First-principles data

[r2SCAN with spin–orbit coupling] Sb2Se3 in C2/m, conduction electrons (remark: The undoped crystal's own electrons and holes change the coefficient by 10 μV/K or more up to 10¹⁸ per cm³ at 600 K and up to 10¹⁹ at 900 K, and the second set's often at heavier doping and lower temperature too. Those values hang on the gap, and on giving electrons and holes the same relaxation time. r2SCAN usually makes a gap too narrow. HSE06 gives these bands a gap of 0.75 eV): Seebeck coefficient at 600 K and a carrier concentration of 1e+18 cm⁻³ = -512 uV/K, Seebeck coefficient at 600 K and a carrier concentration of 1e+19 cm⁻³ = -358 uV/K, Seebeck coefficient at 600 K and a carrier concentration of 1e+20 cm⁻³ = -187 uV/K, Seebeck coefficient at 600 K and a carrier concentration of 1e+21 cm⁻³ = -46 uV/K
[r2SCAN with spin–orbit coupling] Ga8As7P in F-43m, conduction electrons: Seebeck coefficient at 600 K and a carrier concentration of 1e+18 cm⁻³ = -270 uV/K, Seebeck coefficient at 600 K and a carrier concentration of 1e+19 cm⁻³ = -155 uV/K, Seebeck coefficient at 600 K and a carrier concentration of 1e+20 cm⁻³ = -142 uV/K
[HSE06 with spin–orbit coupling] WN2 in Fd-3m, conduction electrons: Seebeck coefficient at 600 K and a carrier concentration of 1e+18 cm⁻³ = -459 uV/K, Seebeck coefficient at 600 K and a carrier concentration of 1e+19 cm⁻³ = -266 uV/K, Seebeck coefficient at 600 K and a carrier concentration of 1e+20 cm⁻³ = -105 uV/K
[HSE06 with spin–orbit coupling] In7RhGeO8 in F-43m, hole-type charge carriers: Seebeck coefficient at 600 K and a carrier concentration of 1e+18 cm⁻³ = 871 uV/K, Seebeck coefficient at 600 K and a carrier concentration of 1e+19 cm⁻³ = 672 uV/K, Seebeck coefficient at 600 K and a carrier concentration of 1e+20 cm⁻³ = 474 uV/K, Seebeck coefficient at 600 K and a carrier concentration of 1e+21 cm⁻³ = 273 uV/K
[HSE06 with spin–orbit coupling] KCuS in Pnma, holes: Seebeck coefficient at 600 K and a carrier concentration of 1e+18 cm⁻³ = 732 uV/K, Seebeck coefficient at 600 K and a carrier concentration of 1e+19 cm⁻³ = 533 uV/K, Seebeck coefficient at 600 K and a carrier concentration of 1e+20 cm⁻³ = 334 uV/K, Seebeck coefficient at 600 K and a carrier concentration of 1e+21 cm⁻³ = 126 uV/K
[HSE06 with spin–orbit coupling] Au2O3 in Fdd2, holes: Seebeck coefficient at 600 K and a carrier concentration of 1e+18 cm⁻³ = 764 uV/K, Seebeck coefficient at 600 K and a carrier concentration of 1e+19 cm⁻³ = 566 uV/K, Seebeck coefficient at 600 K and a carrier concentration of 1e+20 cm⁻³ = 369 uV/K, Seebeck coefficient at 600 K and a carrier concentration of 1e+21 cm⁻³ = 182 uV/K
[HSE06 with spin–orbit coupling] SrCaSb in I4/mmm, hole-type charge carriers: Seebeck coefficient at 600 K and a carrier concentration of 1e+18 cm⁻³ = -107 uV/K, Seebeck coefficient at 600 K and a carrier concentration of 1e+19 cm⁻³ = 486 uV/K, Seebeck coefficient at 600 K and a carrier concentration of 1e+20 cm⁻³ = 321 uV/K, Seebeck coefficient at 600 K and a carrier concentration of 1e+21 cm⁻³ = 124 uV/K
[HSE06 with spin–orbit coupling] Tl2SnO3 in Pnma, electrons: Seebeck coefficient at 600 K and a carrier concentration of 1e+18 cm⁻³ = -577 uV/K, Seebeck coefficient at 600 K and a carrier concentration of 1e+19 cm⁻³ = -386 uV/K, Seebeck coefficient at 600 K and a carrier concentration of 1e+20 cm⁻³ = -226 uV/K, Seebeck coefficient at 600 K and a carrier concentration of 1e+21 cm⁻³ = -76 uV/K
[HSE06 with spin–orbit coupling] Ag2MgSnSe4 in I-42m, electrons: Seebeck coefficient at 600 K and a carrier concentration of 1e+18 cm⁻³ = -340 uV/K, Seebeck coefficient at 600 K and a carrier concentration of 1e+19 cm⁻³ = -161 uV/K, Seebeck coefficient at 600 K and a carrier concentration of 1e+20 cm⁻³ = -54 uV/K
[HSE06 with spin–orbit coupling] ZnBeSe2 in Cm, conduction electrons: Seebeck coefficient at 600 K and a carrier concentration of 1e+18 cm⁻³ = -570 uV/K, Seebeck coefficient at 600 K and a carrier concentration of 1e+19 cm⁻³ = -374 uV/K, Seebeck coefficient at 600 K and a carrier concentration of 1e+20 cm⁻³ = -194 uV/K, Seebeck coefficient at 600 K and a carrier concentration of 1e+21 cm⁻³ = -60 uV/K
[HSE06 with spin–orbit coupling] CaSb2Te4 in R-3m, conduction electrons: Seebeck coefficient at 600 K and a carrier concentration of 1e+18 cm⁻³ = -405 uV/K, Seebeck coefficient at 600 K and a carrier concentration of 1e+19 cm⁻³ = -226 uV/K, Seebeck coefficient at 600 K and a carrier concentration of 1e+20 cm⁻³ = -101 uV/K
[HSE06 with spin–orbit coupling] NaZnZr2F11 in C2/m, conduction electrons (remark: The electrons are so heavy that they may hop rather than move in bands, which the calculation assumes): Seebeck coefficient at 600 K and a carrier concentration of 1e+18 cm⁻³ = -800 uV/K, Seebeck coefficient at 600 K and a carrier concentration of 1e+19 cm⁻³ = -601 uV/K, Seebeck coefficient at 600 K and a carrier concentration of 1e+20 cm⁻³ = -402 uV/K, Seebeck coefficient at 600 K and a carrier concentration of 1e+21 cm⁻³ = -197 uV/K
[HSE06 with spin–orbit coupling] YInO3 in R-3c, hole-type charge carriers: Seebeck coefficient at 600 K and a carrier concentration of 1e+18 cm⁻³ = 785 uV/K, Seebeck coefficient at 600 K and a carrier concentration of 1e+19 cm⁻³ = 586 uV/K, Seebeck coefficient at 600 K and a carrier concentration of 1e+20 cm⁻³ = 388 uV/K, Seebeck coefficient at 600 K and a carrier concentration of 1e+21 cm⁻³ = 193 uV/K
[r2SCAN with spin–orbit coupling] melilite-type Ho2Be2SiO7, conduction electrons: Seebeck coefficient at 600 K and a carrier concentration of 1e+18 cm⁻³ = -518 uV/K, Seebeck coefficient at 600 K and a carrier concentration of 1e+19 cm⁻³ = -322 uV/K, Seebeck coefficient at 600 K and a carrier concentration of 1e+20 cm⁻³ = -143 uV/K, Seebeck coefficient at 600 K and a carrier concentration of 1e+21 cm⁻³ = -35 uV/K
[r2SCAN with spin–orbit coupling] LiScGeO4 in Pnma, hole-type charge carriers: Seebeck coefficient at 600 K and a carrier concentration of 1e+18 cm⁻³ = 779 uV/K, Seebeck coefficient at 600 K and a carrier concentration of 1e+19 cm⁻³ = 580 uV/K, Seebeck coefficient at 600 K and a carrier concentration of 1e+20 cm⁻³ = 383 uV/K, Seebeck coefficient at 600 K and a carrier concentration of 1e+21 cm⁻³ = 190 uV/K
[r2SCAN with spin–orbit coupling] Cd2OSe in I-42d, conduction electrons (remark: The undoped crystal's own electrons and holes change the coefficient by 10 μV/K or more up to 10¹⁸ per cm³ at 600 K and up to 10¹⁹ at 900 K, and the second set's often at heavier doping and lower temperature too. Those values hang on the gap, and on giving electrons and holes the same relaxation time. r2SCAN usually makes a gap too narrow. HSE06 gives these bands a gap of 0.81 eV): Seebeck coefficient at 600 K and a carrier concentration of 1e+18 cm⁻³ = -191 uV/K, Seebeck coefficient at 600 K and a carrier concentration of 1e+19 cm⁻³ = -107 uV/K
[r2SCAN with spin–orbit coupling] InGaO2 in R-3m, hole-type charge carriers (remark: The undoped crystal's own electrons and holes change the coefficient by 10 μV/K or more up to 10¹⁹ per cm³ at 300 K, up to 10²⁰ at 600 K and up to 10²⁰ at 900 K, and the second set's often at heavier doping and lower temperature too. Those values hang on the overlap, and on giving electrons and holes the same relaxation time. r2SCAN can close a real gap. HSE06 gives these bands a gap of 0.05 eV): Seebeck coefficient at 600 K and a carrier concentration of 1e+18 cm⁻³ = 45 uV/K, Seebeck coefficient at 600 K and a carrier concentration of 1e+19 cm⁻³ = 49 uV/K, Seebeck coefficient at 600 K and a carrier concentration of 1e+20 cm⁻³ = 54 uV/K
[HSE06 with spin–orbit coupling] SrMg2N2 in P-3m1, holes: Seebeck coefficient at 600 K and a carrier concentration of 1e+18 cm⁻³ = 768 uV/K, Seebeck coefficient at 600 K and a carrier concentration of 1e+19 cm⁻³ = 570 uV/K, Seebeck coefficient at 600 K and a carrier concentration of 1e+20 cm⁻³ = 373 uV/K, Seebeck coefficient at 600 K and a carrier concentration of 1e+21 cm⁻³ = 189 uV/K
[r2SCAN with spin–orbit coupling] pyrite-type RuSe2, conduction electrons (remark: The undoped crystal's own electrons and holes change the coefficient by 10 μV/K or more up to 10¹⁸ per cm³ at 600 K and up to 10¹⁹ at 900 K, and the second set's often at heavier doping and lower temperature too. Those values hang on the gap, and on giving electrons and holes the same relaxation time. r2SCAN usually makes a gap too narrow. HSE06 gives these bands a gap of 1.24 eV): Seebeck coefficient at 600 K and a carrier concentration of 1e+18 cm⁻³ = -326 uV/K, Seebeck coefficient at 600 K and a carrier concentration of 1e+19 cm⁻³ = -244 uV/K, Seebeck coefficient at 600 K and a carrier concentration of 1e+20 cm⁻³ = -92 uV/K
[r2SCAN with spin–orbit coupling] Si in Ia-3, electrons (remark: The undoped crystal's own electrons and holes change the coefficient by 10 μV/K or more up to 10²⁰ per cm³ at 300 K, up to 10²⁰ at 600 K and up to 10²⁰ at 900 K, and the second set's often at heavier doping and lower temperature too. Those values hang on the overlap, and on giving electrons and holes the same relaxation time. r2SCAN can close a real gap. HSE06 gives these bands no gap): Seebeck coefficient at 600 K and a carrier concentration of 1e+18 cm⁻³ = -5 uV/K, Seebeck coefficient at 600 K and a carrier concentration of 1e+19 cm⁻³ = -10 uV/K, Seebeck coefficient at 600 K and a carrier concentration of 1e+20 cm⁻³ = -59 uV/K, Seebeck coefficient at 600 K and a carrier concentration of 1e+21 cm⁻³ = -122 uV/K
[HSE06 with spin–orbit coupling] BaTaF7 in P21/m, conduction electrons (remark: The electrons are so heavy that they may hop rather than move in bands, which the calculation assumes): Seebeck coefficient at 600 K and a carrier concentration of 1e+18 cm⁻³ = -818 uV/K, Seebeck coefficient at 600 K and a carrier concentration of 1e+19 cm⁻³ = -619 uV/K, Seebeck coefficient at 600 K and a carrier concentration of 1e+20 cm⁻³ = -421 uV/K, Seebeck coefficient at 600 K and a carrier concentration of 1e+21 cm⁻³ = -220 uV/K
[HSE06 with spin–orbit coupling] Ta4Co5As5 in I-4, conduction electrons: Seebeck coefficient at 600 K and a carrier concentration of 1e+18 cm⁻³ = -755 uV/K, Seebeck coefficient at 600 K and a carrier concentration of 1e+19 cm⁻³ = -556 uV/K, Seebeck coefficient at 600 K and a carrier concentration of 1e+20 cm⁻³ = -358 uV/K, Seebeck coefficient at 600 K and a carrier concentration of 1e+21 cm⁻³ = -168 uV/K
[r2SCAN with spin–orbit coupling] Ba3WO6 in Fm-3m, conduction electrons: Seebeck coefficient at 600 K and a carrier concentration of 1e+18 cm⁻³ = -657 uV/K, Seebeck coefficient at 600 K and a carrier concentration of 1e+19 cm⁻³ = -459 uV/K, Seebeck coefficient at 600 K and a carrier concentration of 1e+20 cm⁻³ = -265 uV/K, Seebeck coefficient at 600 K and a carrier concentration of 1e+21 cm⁻³ = -102 uV/K
[r2SCAN with spin–orbit coupling] Ta3Ga2 in P4/mbm, conduction electrons (remark: The undoped crystal's own electrons and holes change the coefficient by 10 μV/K or more up to 10²¹ per cm³ at 300 K, up to 10²¹ at 600 K and up to 10²¹ at 900 K, and the second set's often at heavier doping and lower temperature too. Those values, of which some even have their sign reversed, hang on the overlap, and on giving electrons and holes the same relaxation time. HSE06 gives these bands no gap): Seebeck coefficient at 600 K and a carrier concentration of 1e+18 cm⁻³ = 17 uV/K, Seebeck coefficient at 600 K and a carrier concentration of 1e+19 cm⁻³ = 17 uV/K, Seebeck coefficient at 600 K and a carrier concentration of 1e+20 cm⁻³ = 17 uV/K, Seebeck coefficient at 600 K and a carrier concentration of 1e+21 cm⁻³ = 19 uV/K